Calculated properties

compound & symmetry & theory & result \\
\hline
α-PbF₂ & Pnma & r2SCANh & unit cell volume 191.2 Å³; number of formula units Z 4 \\
Fe₂CuNaS₄ & P2₁ & r2SCAN & unit cell volume (Z = 2) 321.9 Å³ \\
CaBa₂SiO₅ & P4̄2m & LDA & unit cell volume (9 atoms) 142.0 Å³; volume per atom 15.78 Å³ \\
CdAu₂ & Immm & PBEsol & unit cell volume (6 atoms) 106.4 Å³ \\
Sn₂CaSe₃ & P3̄m1 & SevenNet-0 (machine-learned potential) & unit cell volume 165.6 Å³; number of atoms in the cell 6 \\
Pb₂Pt & Fm3̄m & HSE06 & unit cell volume 305.6 Å³; number of atoms in the cell 12 \\
CoLiRb₂Cl₆ & P3̄m1 & PBEsol & unit cell volume 240.9 Å³; number of atoms in the cell 10; volume per atom 24.09 Å³ \\
Ni₃Pt₂PdSi₆ & P4mm & PBEsol & unit cell volume (Z = 1) 154.8 Å³; volume per atom 12.90 Å³ \\
artroeite (PbAlO₂H₂F₃) & - & r2SCAN+rVV10 & unit cell volume (Z = 2) 193.7 Å³ \\
Pt₂PbSrBa₂O₆ & Cm & PBEsol & unit cell volume 389.2 Å³; number of formula units Z 2 \\
InPtRh₂ & P4/mmm & r2SCAN+SOC & unit cell volume 61.75 Å³; number of atoms in the cell 4; volume per atom 15.44 Å³ \\
Bi₂HgRb₂Cs₂ & R3̄m & PBEsol & unit cell volume (hexagonal axes, 21 atoms) 1112 Å³ \\
W6PtCo & Pm-3 & EAM (force field) & unit cell volume 128.9 Å³; number of formula units Z 1 \\
Rh₃Ta & P6₃/mmc & LAK & unit cell volume 121.0 Å³; number of atoms in the cell 8; volume per atom 15.13 Å³ \\
Pd₂BaNSb & P4mm & PET-OMat-S (machine-learned potential) & unit cell volume 107.8 Å³; number of atoms in the cell 5; volume per atom 21.57 Å³ \\
Al2TiS4 & C2 & r2SCAN+rVV10 & unit cell volume (Z = 16) 1953 Å³ \\
Ruddlesden-Popper ZrBa₂O₄ & I4/mmm & PBE & unit cell volume 240.8 Å³; number of formula units Z 2 \\
Na2TiF6 & P-31m & PBEsol & unit cell volume 116.8 Å³; number of atoms in the cell 9; volume per atom 12.97 Å³ \\
GaAlP2 & R3m & GFN1-xTB (tight binding) & unit cell volume (hexagonal axes) 262.9 Å³; number of formula units Z 3 \\
InAlAsSb & R3m & r2SCAN & unit cell volume (hexagonal axes) 346.9 Å³; number of atoms in the cell 12 \\
SnV₃ & P4/mmm & HSE06 & unit cell volume (4 atoms) 59.79 Å³ \\
CoTaGe & P4₂/mmc & PBEsol & unit cell volume 93.02 Å³; number of formula units Z 2; volume per atom 15.50 Å³ \\
SnTiS₂Se₂ & Cm & PBE & unit cell volume (Z = 4) 582.4 Å³; volume per atom 24.27 Å³ \\
SnSiGe2 & P3m1 & PET-MAD-S 1.6 (machine-learned potential) & unit cell volume (4 atoms) 100.3 Å³ \\